Simulation summary

Zr4RuSi4 (C2/m), +3.6% shear strain between [010] and [001]
functional: PBEsol+DMFT
Sommerfeld constant: 10.287 mJ/(mol K²)

PdTiSi (P-6m2, no. 187)
functional: PBEsol+DMFT
Sommerfeld constant: 4.584 mJ/(mol K²)

Ag2Ti (P4/nmm, no. 129)
functional: PBEsol+DMFT
Sommerfeld constant: 4.833 mJ/(mol K²)

Mo3Nb2Ti (Cmmm, no. 65), -0.75% isotropic strain within the (010) plane
functional: PBEsol+DMFT
Sommerfeld constant: 16.044 mJ/(mol K²)

Ti2C (P-3m1, no. 164)
functional: PBEsol+DMFT
Sommerfeld constant: 4.896 mJ/(mol K²)

V2O3 (C2/m, no. 12)
functional: PBEsol+DMFT
Sommerfeld constant: 55.30 mJ/(mol K²)

ScRu2GeP (I4mm), on the lattice of LaRu2GeP
functional: PBEsol+DMFT
Sommerfeld constant: 5.090 mJ/(mol K²)

MoW2ZrC4 (C2/m, no. 12)
functional: PBEsol+DMFT
Sommerfeld constant: 8.216 mJ/(mol K²)

Au2Pd(11-20) surface (R-3m, no. 166), d_slab = 5.7 Å
functional: PBEsol+DMFT
remark: doubtful: the k-mesh, or the interpolation on it, may be too coarse
Sommerfeld constant: 4.533 mJ/(mol K²)

CuSnCd2Se4 (Imm2, no. 44)
functional: PBEsol+DMFT
Sommerfeld constant: 7.784 mJ/(mol K²)

WVB4 (Pmma, no. 51)
functional: PBEsol+DMFT
Sommerfeld constant: 7.530 mJ/(mol K²)

Ga2Co3B2 (Cmmm, no. 65)
functional: PBEsol+DMFT
Sommerfeld constant: 13.398 mJ/(mol K²)

RhCoBaGe2(1 0 0) surface (I-4m2, no. 119), d_slab = 4.1 Å
functional: PBEsol+DMFT
Sommerfeld constant: 14.160 mJ/(mol K²)

Sn2PdNi2 (P3m1, no. 156), +1.5% isotropic strain within the (0001) plane
functional: PBEsol+DMFT
Sommerfeld constant: 6.690 mJ/(mol K²)

TiNbO4 (I41md)
functional: PBEsol+DMFT
Sommerfeld constant: 16.878 mJ/(mol K²)

AlCo3 (R-3m)
functional: PBEsol+DMFT
Sommerfeld constant: 52.48 mJ/(mol K²)